When SnAs2 [Pnnm, #58] (spin-orbit: if heavy) is calculated with Eliashberg theory (on r²SCAN's linear response, with PBEsol's spin-orbit correction), the coherence length ξ of the defect-free superconductor from r2SCAN, with any correction for spin-orbit interaction is 1884 nm and the λ⟨ω²⟩ (r2SCAN, with any SOC correction) is 102 meV².